At the r2SCAN-L level, HfTa (Pm-3m) (-0.75% biaxial strain in the (001) plane) shows an average volume per atom of 20.1 Å³ per atom.
According to PET-MAD-S 1.6 (machine-learned potential), BaCu2Al (R-3m) has an average volume per atom of 23.1 Å³ per atom.
At the r2SCAN shifted to the HSE06 gap level, KInSiF6 (P312) shows a long-wavelength refractive index of 1.51, an ε_inf of 2.28, a n at 589 nm of 1.53, a long-wavelength Δn of 0.002, a birefringence at a wavelength of 589 nm of 0.001 and an Abbe no. of 30.
At the r2SCAN+rVV10 level, AuMo6Te6 (C2/m) shows an average volume per atom of 25.2 Å³ per atom.
According to DFT-r2SCAN, Be4OsGe (F-43m) has an average volume per atom of 9.6 Å³ per atom.
According to r2SCAN+D3(BJ)-ATM, a Te dopant on a Se site (Te_Se) (site 2 of 2) in Y8GaP3Se4 (R-3m) (1 in 8) has a density of states within about 0.4 eV of the Fermi energy of 0.275 states/eV per atom.
According to DFT-r2SCAN, La2MgRh3Ge4 (P-4m2) has a bulk modulus B of 115 GPa.
At the r2SCAN+rVV10 level, Im-3m W(110) on P4/nmm BaHfN2(001) (remark: this method failed a lab check: work of separation) shows an interface separation energy of 0.859 J/m2.
At the DFT-r2SCAN level, La4IrAu2 (C2/m) shows a ρ × λ (worst axis) of 26.3 ×10⁻¹⁶ Ω m² and a spin polarization of the current of 1 %.
According to r2SCAN+rVV10 with HSE06 band edges, cubic Fe(100)/rock-salt MgO(100) (remark: this method failed a lab check: a barrier's change between two metals on one substrate) has an n-type Schottky barrier of 2.21 eV and a p-type Schottky barrier of 4.48 eV. In experiments on Fe on MgO, the Schottky barrier for electrons is 3.83 eV (from measured valence offset and MgO gap 7.83 eV, XPS core-level) and the Schottky barrier for holes is 4 eV (insulating MgO film, Fermi level to MgO valence band, XPS core-level).
At the r2SCAN+rVV10 level, fcc Au(100) on fluorite-type HgF2(100), lattice match 4 (remark: this method failed a lab check: work of separation) shows an interface separation energy of 1.34 J/m2.
At the DFT-r2SCAN level, CaZrPd2 (P4/mmm) shows a bulk resistivity at room temperature of 17.5 uOhm cm.